Ba$_{2}$(BO$_{3}$)I (P-3m1, trigonal) by DFT-r2SCAN => slope of the VB edge energy vs. temperature at room temperature in a fixed cell 0.51 meV/K, shift of the valence band top due to zero-point vibrations in a fixed cell 251 meV, VB edge energy shift ΔE$_{v}$ at room temperature excluding lattice expansion 350 meV
Fe2TiSi (Fm-3m) by DFT-r2SCAN => temperature coefficient of the conduction band edge at room temperature (fixed lattice) -0.11 meV/K, fixed-lattice zero-point renormalisation of the conduction band edge -39 meV, fixed-lattice ΔE$_{CBM}$(300 K) -57 meV
Sr$_{3}$AlO$_{4}$F (I4/mcm, tetragonal) by DFT-r2SCAN => temperature coefficient of the conduction band edge at room temperature (fixed lattice) -0.70 meV/K, fixed-lattice zero-point renormalisation of the conduction band edge -216 meV, fixed-lattice ΔE$_{CBM}$(300 K) -348 meV